First-principles data

| Formula | Symmetry | Method | Remark | Heat of formation [eV atom⁻¹] |
|---|---|---|---|---|
| Mg3IrPt2In3 | P-62m | DFT (r2SCAN) | - | -0.5 |
| CuIn2Se4 | C2/m, #12 | r2SCAN+rVV10 | - | -0.5 |
| BaMgPt2O6 | C2221 | DFT (r2SCAN) | - | -1.7 |
| Hf2MoAg | P4/mmm, #123 | DFT (LDA) | - | -0.2 |
| V5GaGe2 | I4/mcm, #140 | DFT (r2SCAN) | - | -0.4 |
| YScO3 | Pnma, #62 | DFT (r2SCAN) | - | -3.9 |
| Ru5RhCo10 | C222 | optPBE-vdW | doubtful: it includes the strain energy of another functional's geometry | 0.2 |
| CuNbN2 | R-3m | hybrid DFT (HSE06) | doubtful | -0.5 |
| Ca2YPt4Ga3 | P-4m2, #115 | DFT (r2SCAN) | - | -1.0 |
| Co2Pt2PdNi | P4mm, #99 | PET-OMat-S (machine-learned potential) | - | -0.1 |
| ReWS2Se2 | Pm, #6 | rev-vdW-DF2 | - | -0.6 |
| Y5Cu2Au3Al15 | I4mm, #107 | DFT (r2SCAN) | - | -0.6 |
| Ca3PdGa3Si2 | P-62m, #189 | DFT (r2SCAN) | - | -0.6 |
| Sr2CeSnO6 | P21/c | DFT (r2SCAN) | - | -3.0 |
| Pt2CuAg | R3m, #160 | DFT (r2SCAN) | - | -0.1 |
| LaPdSn | P-62m, #189 | DFT (r2SCAN) | - | -1.0 |